Calculated properties

Pb₃O₄ (Pbam) / DFT-LDA / volume of the unit cell 220.9 Å³ / number of atoms in the cell 14
SrMgZnGe₂ (I-4m2) / r2SCAN+SOC / volume of the conventional unit cell 216.8 Å³ / number of formula units Z 2